DFT results

ceria (cerium dioxide) (ε$_{biax}$ = -0.75% in the (001) plane) was studied in GGA-PBEsol, where its E(ε) − E(0) equals 2.116 meV atom⁻¹ and its average in-plane stress (σ$_{xx}$ + σ$_{yy}$)/2 (tensile > 0) equals -3.068 GPa.
AuPd$_2$In (space group P$\bar{3}$m1) (using the AuAg$_2$In cell parameters) was studied in GGA-PBEsol, where its c$_{13}$ equals 63.03 GPa, its c$_{33}$ equals 140.4 GPa, its c$_{44}$ equals 23.31 GPa, its ħω_p (directional average) equals 5.588 eV, its Drude ħω_p (ab-plane component) equals 5.787 eV and its unscreened plasma frequency along c equals 5.169 eV.
Within r2SCAN+rVV10, ScNiSi (space group Pnma) is found to have an E$_f$ of -0.92 eV atom⁻¹.
lithium niobite (space group Cm) (non-spin-polarized) was studied in r2SCAN meta-GGA, where its theoretical density equals 5.56 g/cm3 and its E$_{coh}$ equals 5.87 eV atom⁻¹.
Tc$_6$IrSi (space group P$\bar{6}$m2) was studied in r2SCAN meta-GGA, where its mean atomic volume equals 13.9 Å³ per atom.
Within r2SCAN+rVV10, ordered Sn$_{0.5}$Ge$_{0.5}$F$_3$ (space group R$\bar{3}$) is found to have a theoretical density of 4.55 g/cm3, an E$_{hull}$ (compound itself excluded from the hull) of 38 meV atom⁻¹ and an E$_{coh}$ of 4.20 eV atom⁻¹.
Within r2SCAN meta-GGA, BaInGaP$_2$ (space group P$\bar{6}$m2) is found to have a magnetization M of 0.00 μB/atom.
Within HSE06 hybrid DFT, NaTl$_2$O$_2$Cl$_3$ (space group Pmmn) is found to have a calculated direct gap E$_g$^dir of 0.76 eV.
ordered Ga$_{0.5}$Al$_{0.5}$As$_{0.5}$Sb$_{0.5}$ (space group Pmm2) (under biaxial strain of -3% in the (001) plane, other dimensions fixed) was studied in SevenNet-0+D3(BJ) (machine-learned potential), where its lowest zone-center optical phonon frequency (negative if imaginary) equals 68.88 cm^-1.
Hf2NbCN2 (space group I4mm) was studied in SCAN, where its DOS within ~0.2 eV of E$_F$ equals 0.283 states/eV per atom.
Within r2SCAN meta-GGA, Pd5PtBi4 (space group Pmm2) (no spin) is found to have a theoretical density of 12.73 g/cm3, an E$_{coh}$ of 3.75 eV atom⁻¹ and a DOS at E$_F$ of 0.448 per eV per atom.
Within r2SCAN meta-GGA, ordered Hf$_{0.25}$Zr$_{0.5}$Ti$_{0.25}$O$_2$ (space group Cm) (ε_[100] = -1.2%, uniaxial) is found to have a cell length a of 10.95 Å, a b lattice parameter of 3.970 Å, a c of 7.909 Å, a theoretical density of 5.515 g/cm3, an average nearest-neighbor distance of 2.009 Å and a shortest Ti–X distance (X in the first shell) of 1.932 Å.
Within GGA-PBEsol, Cd2Sn4S3Se3 (space group P2/m) (+3% biaxial strain in the (100) plane) is found to have a cell length a of 6.866 Å, a b lattice parameter of 4.213 Å, a c of 10.16 Å, a theoretical density of 5.834 g/cm3, an average nearest-neighbor distance of 2.826 Å and a shortest Se–X distance (X in the first shell) of 2.689 Å.
Within GGA-PBE, TaOs (space group Cmcm) is found to have a theoretical density of 18.45 g/cm3, an E$_{coh}$ of 8.43 eV atom⁻¹ and a DOS at E$_F$ of 0.63 per eV per atom.
Within GGA-PBEsol, ytterbium oxychloride (space group P2$_1$3) is found to have a Hubbard-I promotion energy of an f electron into empty conduction states of 7.8 eV.
CuAl2Ge2As5 (space group C2) (gap: HSE06, wavelength: 589, thickness: 500) was studied in r2SCAN+rVV10, where its calculated Kane energy E$_P$ of the lowest direct interband transition equals 3.98 eV.